DFT results

Crystal	Space group	Case	Theory	Result	measured
ordered InP0.75As0.25	P3m1	-	PBEsol+D3	softest optical mode frequency at q = 0 (negative if unstable) 36.16 cm⁻¹	-
AlSiTe	R-3m	-	rev-vdW-DF2	softest optical mode frequency at q = 0 (negative if unstable) 43.74 cm⁻¹; average κL at 300 K 17.61 W/(m·K); lattice contribution to the thermal conductivity normal to the c axis at 300 K 25.27 W/(m·K); lattice thermal conductivity (κxx + κyy + κzz)/3 at 300 K with one isotope per element 19.49 W/(m·K)	-
MgTaI4	R-3m	-	r2SCAN+D3(BJ)	softest optical mode frequency at q = 0 (negative if unstable) 17.42 cm⁻¹	-
lanthanum pyrosilicate (La2Si2O7)	C2/m	keeping the La2Ti2O7 lattice	DFT (PBEsol)	softest optical mode frequency at q = 0 (negative if unstable) 59.14 cm⁻¹; direction-averaged optical dielectric constant 3.368; n_avg (long-wavelength limit, mean over directions) 1.835	unstrained La2Si2O7 (phase not stated): refractive index = 1.762 (at 589 nm, greatest principal value)
Mo3As	Pm-3n	keeping the Nb3As lattice	hybrid DFT (HSE06)	softest optical mode frequency at q = 0 (negative if unstable) 53.50 cm⁻¹	-
TiNb7	P4/mmm	-	DFT (r2SCAN)	softest optical mode frequency at q = 0 (negative if unstable) 102.1 cm⁻¹	-
Cs2CdCl2Br2	I4/mmm	-	SOGGA	softest optical mode frequency at q = 0 (negative if unstable) 38.30 cm⁻¹; direction-averaged optical dielectric constant 3.217; n_avg (long-wavelength limit, mean over directions) 1.794; optical anisotropy Δn (ne − no) -0.006	-
LuOsSi3	I4mm	-	DFT (r2SCAN)	softest optical mode frequency at q = 0 (negative if unstable) 90.10 cm⁻¹	-
Tl2MgF4	I4/mmm	-	DFT (PBEsol)	softest optical mode frequency at q = 0 (negative if unstable) 36.43 cm⁻¹; direction-averaged optical dielectric constant 3.571; n_avg (long-wavelength limit, mean over directions) 1.890; optical anisotropy Δn (ne − no) -0.055	-
ZrTiBSe	R3m	-	PET-OMat-S (machine-learned potential)	softest optical mode frequency at q = 0 (negative if unstable) 176.3 cm⁻¹	-
TlGeSbBr6	P312	-	PET-OMAD-S (machine-learned potential)	softest optical mode frequency at q = 0 (negative if unstable) 16.20 cm⁻¹	-
cesium bisulfide (CsHS)	P21/m	under biaxial strain of +1% in the (010) plane	DFT (PBEsol)	softest optical mode frequency at q = 0 (negative if unstable) 16.82 cm⁻¹; direction-averaged optical dielectric constant 2.963; n_avg (long-wavelength limit, mean over directions) 1.721	-
RbAgC2	P4/mmm	-	DFT (PBEsol)	softest optical mode frequency at q = 0 (negative if unstable) 41.30 cm⁻¹; direction-averaged optical dielectric constant 3.373; n_avg (long-wavelength limit, mean over directions) 1.837; optical anisotropy Δn (ne − no) 0.502	-
Rb2InBiI6	R3	4 GPa	optB88-vdW	softest optical mode frequency at q = 0 (negative if unstable) 19.21 cm⁻¹	-
ScNb2Mn3	P4/mmm	at 4 GPa	DFT (PBEsol)	softest optical mode frequency at q = 0 (negative if unstable) 86.27 cm⁻¹	-
AgCNS	R3m	-	DFT (PBEsol)	softest optical mode frequency at q = 0 (negative if unstable) 67.16 cm⁻¹; direction-averaged optical dielectric constant 3.804; n_avg (long-wavelength limit, mean over directions) 1.950; optical anisotropy Δn (ne − no) 0.306	-
A15 Nb3Au	-	under biaxial strain of +1% in the (110) plane	hybrid DFT (HSE06)	softest optical mode frequency at q = 0 (negative if unstable) 66.76 cm⁻¹	-
KO2Cl	C2/c	-	DFT (PBEsol)	softest optical mode frequency at q = 0 (negative if unstable) 23.18 cm⁻¹; direction-averaged optical dielectric constant 2.325; n_avg (long-wavelength limit, mean over directions) 1.525	-
C49 zirconium disilicide	-	uniaxial [100] strain of +3%, laterally clamped	DFT (r2SCAN)	softest optical mode frequency at q = 0 (negative if unstable) 141.8 cm⁻¹	-
TiNb2V	F-43m	-	DFT (PBEsol)	softest optical mode frequency at q = 0 (negative if unstable) 123.1 cm⁻¹	-
CoPdGe4	R-3m	-	DFT (r2SCAN)	softest optical mode frequency at q = 0 (negative if unstable) 57.51 cm⁻¹	-
Cs2MnCl4Br2	I4/mmm	-	hybrid DFT (HSE06)	softest optical mode frequency at q = 0 (negative if unstable) 36.34 cm⁻¹	-
rhenium diboride (ReB2)	R-3m	under biaxial strain of +1.6% in the (10-10) plane	hybrid DFT (HSE06)	softest optical mode frequency at q = 0 (negative if unstable) 67.64 cm⁻¹	-
TaNbRu4Cu2	I4/mmm	-	DFT (r2SCAN)	softest optical mode frequency at q = 0 (negative if unstable) 79.14 cm⁻¹	-
YZr4O9	P1	-	DFT (r2SCAN)	softest optical mode frequency at q = 0 (negative if unstable) 90.65 cm⁻¹	-
LaIrPt	Imma	-	hybrid DFT (HSE06)	softest optical mode frequency at q = 0 (negative if unstable) 59.31 cm⁻¹	-
ordered Ge0.875Si0.125	Cm	shear strain of +2.25% between the [100] and [010] directions	GFN1-xTB (tight binding)	softest optical mode frequency at q = 0 (negative if unstable) 51.93 cm⁻¹	-
NiZn5	R32	-	DFT (PBEsol)	softest optical mode frequency at q = 0 (negative if unstable) 106.3 cm⁻¹	-
KNa2ZnH5	Immm	-1.5% (001) biaxial strain, out-of-plane dimension fixed	r2SCAN+D3(BJ)-ATM	softest optical mode frequency at q = 0 (negative if unstable) 90.79 cm⁻¹; direction-averaged optical dielectric constant 3.848; n_avg (long-wavelength limit, mean over directions) 1.962	-
PtAu3	Pm-3m	on the lattice of PtPd3	PET-MAD-S 1.6 (machine-learned potential)	softest optical mode frequency at q = 0 (negative if unstable) 137.4 cm⁻¹	-
YAg2GaS4	I-4	-	DFT (PBEsol)	softest optical mode frequency at q = 0 (negative if unstable) 27.06 cm⁻¹; direction-averaged optical dielectric constant 6.772; n_avg (long-wavelength limit, mean over directions) 2.602	-
Al6P5As	C222	+0.8% uniaxial strain along [010]	DFT (r2SCAN)	softest optical mode frequency at q = 0 (negative if unstable) 121.9 cm⁻¹; average κL at 300 K 50.75 W/(m·K); lattice thermal conductivity (κxx + κyy + κzz)/3 at 300 K with one isotope per element 50.75 W/(m·K)	-